Li2PdBi (F-43m) by DFT-PBE -> formation enthalpy -0.52 eV per atom
AgCu3I4 (P-43m) by vdW-DF -> formation enthalpy -0.41 eV per atom
ordered NaGa0.5Al0.5Te2 (I-42m) by HSEsol -> formation enthalpy -0.75 eV per atom
barium cyanamide (Pnnm) by DFT-r2SCAN -> formation enthalpy -0.94 eV per atom [measured: BaCN2 (phase not stated): formation enthalpy -63.8 kcal/mol (298 K)]
Fe2O3 (C2) by r2SCAN+U -> formation enthalpy -1.62 eV per atom [measured: Fe2O3 (R-3c): formation enthalpy -824.2 kJ/mol, or -1.708 eV/atom]
Co3SiTi2 (R-3m) by DFT-r2SCAN -> formation enthalpy -0.48 eV per atom
potassium hexabromopalladate(IV) (Fm-3m) by rev-vdW-DF2 -> formation enthalpy -0.99 eV per atom
Gd3Cu3Sb4 (I-43d) by DFT-r2SCAN -> formation enthalpy -0.82 eV per atom
Ga3Ir2LiTi3 (P-62m) by DFT-r2SCAN -> formation enthalpy -0.67 eV per atom
AsBeCaF (R-3m) by DFT-r2SCAN -> formation enthalpy -2.04 eV per atom
CrCs2Mn2Se4 (Ibam) by DFT-r2SCAN -> formation enthalpy -1.12 eV per atom
Au5S2Br (Cmme) by r2SCAN+rVV10 -> formation enthalpy -0.04 eV per atom
CoF3OSb (C2/m) by r2SCAN+U -> formation enthalpy -2.12 eV per atom
WSSe (P3m1) by PBE+D3(BJ) -> formation enthalpy -0.74 eV per atom
Bi2Ra2Sr (P-3m1) by r2SCAN+rVV10 -> formation enthalpy -0.99 eV per atom
Cu2H2Pd (I4/mmm) by DFT-r2SCAN -> formation enthalpy 0.07 eV per atom
As2CaSn2 (P-3m1) by DFT-HSE06 -> formation enthalpy -0.53 eV per atom
CoMoN2 (P-6m2) by DFT-r2SCAN -> formation enthalpy -0.23 eV per atom
BeS2Zn (P-4m2) by DFT-r2SCAN -> formation enthalpy -1.09 eV per atom
Ba2BeP2 (Ibam) by DFT-PBE -> formation enthalpy -0.91 eV per atom
MoP3TaW (P3m1) by PET-OMat-S (machine-learned potential) -> formation enthalpy -0.66 eV per atom
IrMnPt (I4mm) by DFT-r2SCAN -> formation enthalpy -0.35 eV per atom
BiS2TeY (R3m) by r2SCAN+rVV10 -> formation enthalpy -1.32 eV per atom
magnesium antimonide (P-3m1) by DFT-PBE -> formation enthalpy -0.36 eV per atom [measured: formation enthalpy -68.1 kcal/mol]
Cu2Pb3S8Si2 (C2) by r2SCAN+rVV10 -> formation enthalpy -0.63 eV per atom
CuInPdZr (F-43m) by DFT-r2SCAN -> formation enthalpy -0.53 eV per atom
rock-salt tin arsenide by r2SCAN+rVV10 -> formation enthalpy -0.09 eV per atom
MgPtScTl (F-43m) by DFT-r2SCAN -> formation enthalpy -0.52 eV per atom
Pt5Y (P6/mmm) by DFT-r2SCAN -> formation enthalpy -0.75 eV per atom
Al2HfZn (I4/mmm) by DFT-r2SCAN -> formation enthalpy -0.34 eV per atom
KO6OsSrTc (F-43m) by DFT-r2SCAN -> formation enthalpy -1.94 eV per atom
CoLa4LiO8 (Cmmm) by r2SCAN+U -> formation enthalpy -3.18 eV per atom